Calculated properties

| Crystal | Symmetry | Functional | Remark | Result |
|---|---|---|---|---|
| SnBiSbTe4 | I-4m2 | MACE-MPA-0 (machine-learned potential) | - | conventional cell volume (14 atoms) 491.3 Å³; volume per atom 35.09 Å³ |
| AgBiZrS4 | Imma | r²SCAN | - | volume of the unit cell (Z = 4) 680.7 Å³; volume per atom 24.31 Å³ |
| geikielite (magnesium titanium trioxide) | R-3, No. 148 | GGA-PBEsol | - | cell volume V (hexagonal axes, 30 atoms) 306.3 Å³ |
| Zn6NPBi2 | Fm-3m, No. 225 | PET-OMat-S (machine-learned potential) | - | cell volume 755.6 Å³; number of formula units Z 4 |
| CaMgRh2N2 | P4/mmm, No. 123 | MS-PBEl | - | unit-cell volume (Z = 1) 88.17 Å³; volume per atom 14.69 Å³ |
| RbVH2Cl8 | P-1, No. 2 | r²SCAN+rVV10 | - | unit cell volume 272.2 Å³; number of formula units Z 1 |
| Pt2Ni3B2 | C2/m, No. 12 | GGA-PBEsol | - | cell volume 144.7 Å³; number of atoms in the cell 14 |
| LiRhTiO4 | Imma, No. 74 | r²SCAN | - | cell volume 296.0 Å³; number of atoms in the cell 28 |
| BeMgCd2TeSe3 | Cm, No. 8 | GGA-PBEsol | - | volume of the conventional unit cell (16 atoms) 413.3 Å³ |
| AgCrSeTe | R3m, No. 160 | RPBE | - | cell volume V (hexagonal axes) 361.9 Å³; number of atoms in the cell 12 |
| CsInVCl6 | P312, No. 149 | r²SCAN+rVV10 | not the ground state | unit cell volume (9 atoms) 282.7 Å³ |
| WSeTe | P-6m2, No. 187 | optB88-vdW | - | volume of the conventional unit cell 142.4 Å³; number of atoms in the cell 6 |
| Hf3Ge2SiTe3 | Pmmn | r²SCAN+rVV10 | - | conventional cell volume (Z = 2) 404.8 Å³; volume per atom 22.49 Å³ |
| VCrNi8 | P4/m, No. 83 | BEEF-vdW | - | cell volume 111.5 Å³; number of formula units Z 1 |
| Hg6Te5Se | Pm, No. 6 | r²SCAN | - | unit cell volume (Z = 1) 415.2 Å³; volume per atom 34.60 Å³ |
| Si3C | P-4m2, No. 115 | GGA-PBE | - | cell volume V (4 atoms) 59.77 Å³ |
| Ti5CrMn6 | Immm, No. 71 | GGA-PBEsol | - | cell volume V (Z = 2) 295.0 Å³ |
| ordered MgSe0.25Te0.75 | Cmmm, No. 65 | PET-OMAD-S (machine-learned potential) | - | volume of the unit cell 389.3 Å³; number of atoms in the cell 16 |
| Pt4Pd3In | I4/mmm | BEEF-vdW | - | cell volume 261.3 Å³; number of atoms in the cell 16 |
| In(SeH)Se | Cc, No. 9 | r²SCAN | - | unit cell volume 403.0 Å³; number of atoms in the cell 16; volume per atom 25.19 Å³ |
| Hf2CuGe2 | C2/m, No. 12 | r²SCAN | - | volume of the unit cell 334.0 Å³; number of atoms in the cell 20; volume per atom 16.70 Å³ |
| TiTaC2 | R3m, No. 160 | GGA-PBE | - | unit cell volume (hexagonal axes) 164.3 Å³; number of atoms in the cell 12 |
| TaW5Pt2 | P-4m2, No. 115 | PET-OMAD-S (machine-learned potential) | - | unit cell volume 125.8 Å³; number of formula units Z 1 |
| BaGd2NiO5 | Immm, No. 71 | r²SCAN | - | volume of the unit cell 252.9 Å³; number of atoms in the cell 18; volume per atom 14.05 Å³ |
| WNi8 | I4/mmm, No. 139 | EAM (force field) | - | unit-cell volume (Z = 2) 202.5 Å³; volume per atom 11.25 Å³ |
| MgYPd4SnPb | C2/m, No. 12 | PET-OMat-S (machine-learned potential) | - | unit-cell volume 609.5 Å³; number of formula units Z 4 |
| MgZn3Zr4Rh4 | I4mm, No. 107 | r²SCAN | - | unit cell volume (24 atoms) 400.2 Å³ |
| AgInTe2 | P-4m2 | MACE-MPA-0 (machine-learned potential) | - | volume of the unit cell (4 atoms) 140.3 Å³ |
| La2NiCu3As4 | P-4m2, No. 115 | r²SCAN | - | conventional cell volume (10 atoms) 180.3 Å³; volume per atom 18.03 Å³ |
| Na4Br3Cl | Pm-3m | r²SCAN | doubtful: the differences between the cells may be largely numerical noise or rounding | cell volume 197.3 Å³; number of formula units Z 1 |
| GeSiN2O | Cc, No. 9 | BLYP | - | unit cell volume (Z = 4) 271.1 Å³ |
| HgPdO2 | C2/m, No. 12 | r²SCAN+rVV10 | - | cell volume (8 atoms) 113.4 Å³ |